- CdGeO3 ilmenite (space group R-3, rhombohedral), evaluated at temperature T = 300 K: r2SCAN meta-GGA cubic forces at classical thermal displacements percent of harmonic 13, four phonon percent of heat carrying phonons scattering 7, tunnelling percent of conductivity 3
- TaNb5S6 (tantalum niobium sulfide) (space group P-31m, trigonal), ε_biax = +3% in the (0001) plane: HSE06 hybrid DFT density of states within about 0.4 eV of the Fermi level 0.509 states/eV per atom, mean in-plane stress, positive in tension 9.099 GPa